Computed values

CrNi6Ga (P4/mmm) was studied in r²SCAN, where its unit cell volume (8 atoms) equals 87.76 Å³.
Within SevenNet-0 (machine-learned potential), PbC2SiO8 (P3m1) is found to have a unit cell volume of 218.8 Å³ and a number of atoms in the cell of 12.
Within GGA-PBEsol, ZrSi2C3 (Imm2) is found to have a unit cell volume (Z = 2) of 144.4 Å³ and a volume per atom of 12.04 Å³.
Within GGA-PBE, Pb4SSe3 (Pmmm) is found to have a unit cell volume of 234.5 Å³, a number of atoms in the cell of 8 and a volume per atom of 29.31 Å³.
Ba₂NiF₆ (#164) was studied in HSE, where its unit cell volume equals 130.7 Å³ and its number of atoms in the cell equals 9.
Within HISS, Sc₅OsPd₄ (#123) is found to have a unit cell volume of 176.5 Å³ and a number of formula units Z of 1.
Within r²SCAN, LiO2Cl (Cmcm) is found to have a unit cell volume (Z = 4) of 225.0 Å³.
KCo₂Si₂ (#139) was studied in r²SCAN, where its unit cell volume (Z = 2) equals 184.3 Å³.
Within GGA-PBEsol, NiSn₂ (#225) is found to have a unit cell volume of 237.7 Å³ and a number of atoms in the cell of 12.
Within MACE-MPA-0 (machine-learned potential), Pd₃In₂Ge (#191) is found to have a unit cell volume (6 atoms) of 121.7 Å³ and a volume per atom of 20.29 Å³.
Within GGA-PBE, zinc-blende titanium carbide (#216) is found to have a unit cell volume (8 atoms) of 105.7 Å³.
Within rVV10, CdSiSeTe₂ (#160) is found to have a unit cell volume (hexagonal axes) of 407.7 Å³, a number of atoms in the cell of 15 and a volume per atom of 27.18 Å³.
Within r2SCAN+rVV10, Cu3Au-type Zr₃In is found to have a unit cell volume (4 atoms) of 88.04 Å³.
Within r²SCAN, Ni₃Ir₇ (#12) is found to have a unit cell volume (Z = 2) of 266.4 Å³.
Al8As7P (P3m1) was studied in GGA-PBEsol, where its unit cell volume equals 361.4 Å³ and its number of formula units Z equals 1.
B2 WMo (#221) was studied in MACE-MPA-0 (machine-learned potential), where its unit cell volume equals 31.68 Å³ and its number of atoms in the cell equals 2.
Co₅Pd₃ (#156) was studied in GGA-PBEsol, where its unit cell volume (Z = 1) equals 97.54 Å³.
B2 CaPd was studied in r²SCAN, where its unit cell volume equals 43.23 Å³ and its number of atoms in the cell equals 2.
Within rSCAN, BeZn3TeS3 (R3m) is found to have a unit cell volume (hexagonal axes, 24 atoms) of 482.6 Å³.
Within r2SCAN+rVV10, PtSiS (Pca21) is found to have a unit cell volume of 194.4 Å³ and a number of atoms in the cell of 12.
Within GGA-PBE, Cs₂SnI₃Cl₃ (#42) is found to have a unit cell volume of 1530 Å³, a number of formula units Z of 4 and a volume per atom of 42.51 Å³.
2H-vanadium ditelluride (#194) was studied in r2SCAN+rVV10, where its unit cell volume (Z = 2) equals 157.0 Å³.
Within PET-OMat-S (machine-learned potential), Ge₃C (#164) is found to have a unit cell volume (8 atoms) of 143.9 Å³ and a volume per atom of 17.99 Å³.
Within r²SCAN, Sc₂YInO₆ (#146) is found to have a unit cell volume (hexagonal axes, 30 atoms) of 378.6 Å³.